Calculated properties

## Se4SrY2 (space group Cmcm), 300 K
r²SCAN+rVV10 results
lattice thermal conductivity within one 100 nm grain (a): 2.1 W/(m K)
lattice thermal conductivity within one 100 nm grain (b): 1.4 W/(m K)
lattice thermal conductivity within one 100 nm grain (c): 1.3 W/(m K)

## Li4HfS4 (space group I-42m)
optB88-vdW results
hole mass (harmonic mean over directions): 1.533 m_e
shear modulus (Hill average): 13.88 GPa
Young's modulus (Hill average): 35.39 GPa
elastic constant C11: 59.97 GPa
elastic constant C12: 13.22 GPa

## AuCFeY2 (space group P4/mmm)
r²SCAN results
electrons per atom (filled shells, C 2p): 3.5
band centre from the Fermi level (filled shells, C 2p): -3.01 eV

## 2H-LiNbS2 (space group P6_3/mmc)
Boltzmann equation in r²SCAN results
share of the lattice thermal conductivity that is tunnelling between modes at 300 K by the Boltzmann equation in r2SCAN: 1.00 %
ratio of the best direction's lattice thermal conductivity to the worst's at 300 K by the Boltzmann equation in r2SCAN: 7.48
lattice thermal conductivity in r2SCAN at 300 K in the worst direction: 2.58 W/(m K)
mean width of the phonons, as a share of their frequency, at 300 K by the Boltzmann equation in r2SCAN: 1.40 %
mean lattice thermal conductivity at 300 K by the Boltzmann equation in r2SCAN: 13.71 W/(m K)

## PdGeO4 (space group C2/m), Pd vacancy
r²SCAN+rVV10 with HSE06 band edges results
unpaired electrons (charge +2): 0.00
unpaired electrons (charge +1): 1
unpaired electrons (charge 0): 2
unpaired electrons (charge -1): 3
unpaired electrons (charge -2): 2

## Al3Mo3NbTi (space group Pmm2)
PET-OMat-S (machine-learned potential) results
volume: 16 Å³ per atom

## YMn2Si2 (space group I4/mmm), (100) surface, 5.8 Å film
HSE12 results
magnetic moment: 1.4 μB per atom

## Br7Cs2Sn2Tl (space group I4/mmm)
r²SCAN+rVV10 results
energy above hull: 60 meV/atom
cohesive energy: 3.00 eV/atom
density: 4.43 g/cm³
formation energy with spin-orbit coupling: -1.206 eV/atom

## Ag2BiV3S6 (space group P-62m)
r²SCAN results
bulk modulus: 66 GPa

## SrCaCrNbO6 (space group Pc)
r²SCAN+U and HSE06 results
highest polar longitudinal frequency: 815 cm-1

## Y5TiAs6 (space group C2/m)
r²SCAN results
unscreened plasma energy of free electrons: 2.72 eV
least unscreened plasma energy over polarisations: 2.55 eV
lowest plasmon: 16.65 eV
sunlight absorbed by an opaque piece: 61 %
daylight through a 10 nm film: 34 %
width of hyperbolic range: 0.00 eV

## HfZrTiSe6 (space group P312)
BEEF-vdW results
calculated smallest direct gap: 0.633 eV